First-principles data

Cr3Sn4Sb3O20 in Cmm2 was studied in r²SCAN, where its enthalpy of formation equals -1.92 eV/atom.
YNi3AlB in P6/mmm was studied in r²SCAN, where its enthalpy of formation equals -0.60 eV/atom.
Cu₂MnCl₄ in I4̄ was studied in r²SCAN, where its enthalpy of formation equals -0.98 eV/atom.
Within r²SCAN, Sc₃Rh₄Sb in R3̄m is found to have an enthalpy of formation of -0.95 eV/atom.
Within r²SCAN, LaAuOSe in Cmme is found to have an enthalpy of formation of -2.17 eV/atom.
Within GGA-PBEsol, MgAu₃ in Pmmn is found to have an enthalpy of formation of -0.42 eV/atom.
Within r²SCAN, CuIn₃P₂Se₂ in P4̄m2 is found to have an enthalpy of formation of -0.47 eV/atom.
Within AM05, La4Zn2Ga in R-3m (remark: doubtful: it includes the strain energy of another functional's geometry) is found to have an enthalpy of formation of -0.23 eV/atom.